Calculated properties

r2SCAN meta-GGA gives Ba8Pt3Pd2 in C2/m a density of electronic states g(E) within roughly 0.4 eV on either side of the Fermi level of 0.515 states/eV per atom. r2SCAN meta-GGA predicts that In4BAs4Sb in R3m, no. 160 has a density of electronic states g(E) within roughly 0.2 eV on either side of the Fermi level of 0.072 states/eV per atom. r2SCAN meta-GGA gives DyPdIn(10-10) surface in P-62m, no. 189 (half a plane of DyPdIn termination above In) an outward shift δz of outer Pd atoms with respect to mid-slab of -0.27 Å, an outward shift δz of outer In atoms with respect to mid-slab of 0.13 Å and an outward shift δz of outer Dy atoms with respect to mid-slab of -0.34 Å. r2SCAN+rVV10 with HSE06 band edges predicts that VH2 (110)/ZnAl2Te4 (001) (remark: this method failed a lab check: a barrier's change between two metals on one substrate) has an n-type barrier height of 1.09 eV and a p-type barrier height of 1.10 eV.